Calculated properties

Task: estimate the PET-OMAD-S+D3(BJ) (machine-learned potential) result for Sc2SSe2 (R-3m).
Answer: elastic stiffness coefficient c44 24.88 GPa and Hill-averaged Poisson ratio 0.224

Q: What does SevenNet-l3i5 (machine-learned potential) give for Mg3Sc4Rh (P4/mmm)?
A: The elastic stiffness coefficient c44 is 15.13 GPa, the Hill-averaged Poisson ratio is 0.392, the longitudinal wave velocity of the polycrystalline aggregate is 4.392 km s⁻¹, the transverse acoustic velocity vT in polycrystalline form is 1.853 km s⁻¹ and the θD^el is 223.1 K.

Q: What does PET-MAD-S 1.6+D3(BJ) (machine-learned potential) give for InGa2Al3P6 (R3) (in the unit cell of InGa2Al3As6)?
A: The elastic stiffness coefficient c44 is 35.64 GPa, the Hill-averaged Poisson ratio is 0.177, the longitudinal wave velocity of the polycrystalline aggregate is 5.894 km s⁻¹, the transverse acoustic velocity vT in polycrystalline form is 3.694 km s⁻¹ and the θD^el is 423.5 K.

Task: estimate the MACE-MPA-0 (machine-learned potential) result for HgP2 (P63/mmc).
Answer: elastic stiffness coefficient c44 5.35 GPa and Hill-averaged Poisson ratio 0.244

Task: estimate the SevenNet-l3i5 (machine-learned potential) result for Sr2Pd (I4/mmm).
Answer: elastic stiffness coefficient c44 9.25 GPa, Hill-averaged Poisson ratio 0.318, longitudinal wave velocity of the polycrystalline aggregate 3.119 km s⁻¹, transverse acoustic velocity vT in polycrystalline form 1.610 km s⁻¹ and θD^el 163.7 K

Q: What does PET-OMat-S (machine-learned potential) give for RbSbTe2 (R3m)?
A: The elastic stiffness coefficient c44 is 13.68 GPa, the Hill-averaged Poisson ratio is 0.288, the longitudinal wave velocity of the polycrystalline aggregate is 2.856 km s⁻¹, the transverse acoustic velocity vT in polycrystalline form is 1.559 km s⁻¹ and the θD^el is 153.2 K.

Q: What does PET-OMAD-S (machine-learned potential) give for Pb2CdSnSe4 (R3m)?
A: The elastic stiffness coefficient c44 is 30.00 GPa, the Hill-averaged Poisson ratio is 0.331, the longitudinal wave velocity of the polycrystalline aggregate is 3.274 km s⁻¹, the transverse acoustic velocity vT in polycrystalline form is 1.644 km s⁻¹ and the θD^el is 184.6 K.

Q: What does MACE-MPA-0 (machine-learned potential) give for Nb2AlMo (P4/mmm)?
A: The elastic stiffness coefficient c44 is 54.97 GPa, the Hill-averaged Poisson ratio is 0.329, the longitudinal wave velocity of the polycrystalline aggregate is 5.758 km s⁻¹, the transverse acoustic velocity vT in polycrystalline form is 2.906 km s⁻¹ and the θD^el is 378.1 K.

Q: What does PET-OMat-S (machine-learned potential) give for Fe5Ir4 (I4/mmm) (remark: not the ground state)?
A: The elastic stiffness coefficient c44 is 129.4 GPa, the Hill-averaged Poisson ratio is 0.176, the longitudinal wave velocity of the polycrystalline aggregate is 4.100 km s⁻¹, the transverse acoustic velocity vT in polycrystalline form is 2.570 km s⁻¹ and the θD^el is 358.1 K.

Task: estimate the LDA result for LaCoPb (P4/nmm).
Answer: elastic stiffness coefficient c44 -3.08 GPa, maximum atom-resolved spin moment 0.705 μB, magnetocrystalline anisotropy energy (positive for an easy axis) -0.164 meV/atom, magneto-crystalline anisotropy energy (MAE) per volume (positive values favour an easy axis) -1.130 MJ/m³ and orbital magnetic moment μL of the most magnetic species 0.086 μB

Task: estimate the PET-OMAD-S (machine-learned potential) result for MgBeZn2Te4 (R3m).
Answer: elastic stiffness coefficient c44 17.27 GPa, Hill-averaged Poisson ratio 0.307, longitudinal wave velocity of the polycrystalline aggregate 3.819 km s⁻¹, transverse acoustic velocity vT in polycrystalline form 2.016 km s⁻¹ and θD^el 221.7 K

Q: What does MACE-MPA-0 (machine-learned potential) give for CrIr2Rh (I-4m2)?
A: The elastic stiffness coefficient c44 is 215.1 GPa, the Hill-averaged Poisson ratio is 0.245, the longitudinal wave velocity of the polycrystalline aggregate is 5.867 km s⁻¹, the transverse acoustic velocity vT in polycrystalline form is 3.412 km s⁻¹ and the θD^el is 468.6 K.

Q: What does MACE-MPA-0 (machine-learned potential) give for CoFe2Zn (P4mm)?
A: The elastic stiffness coefficient c44 is 110.7 GPa, the Hill-averaged Poisson ratio is 0.311, the longitudinal wave velocity of the polycrystalline aggregate is 5.523 km s⁻¹, the transverse acoustic velocity vT in polycrystalline form is 2.893 km s⁻¹ and the θD^el is 419.4 K.

Task: estimate the MACE-MPA-0 (machine-learned potential) result for Ba5Bi2OS (P4/mmm).
Answer: elastic stiffness coefficient c44 16.24 GPa, Hill-averaged Poisson ratio 0.251, longitudinal wave velocity of the polycrystalline aggregate 3.102 km s⁻¹, transverse acoustic velocity vT in polycrystalline form 1.789 km s⁻¹ and θD^el 175.1 K

Q: What does PET-OMAD-S (machine-learned potential) give for CsSrScI6 (P312)?
A: The elastic stiffness coefficient c44 is 3.22 GPa, the Hill-averaged Poisson ratio is 0.386, the longitudinal wave velocity of the polycrystalline aggregate is 1.785 km s⁻¹, the transverse acoustic velocity vT in polycrystalline form is 0.769 km s⁻¹ and the θD^el is 70.08 K.

Task: estimate the MACE-MPA-0 (machine-learned potential) result for AgCuAlInSe4 (I-4).
Answer: elastic stiffness coefficient c44 22.49 GPa, Hill-averaged Poisson ratio 0.358, longitudinal wave velocity of the polycrystalline aggregate 3.737 km s⁻¹, transverse acoustic velocity vT in polycrystalline form 1.758 km s⁻¹ and θD^el 200.4 K